Computed values

Crystal; Space group; Functional; Incompressibility [GPa]
In6P5As; Pmm2; PET-OMAD-S (machine-learned potential); 63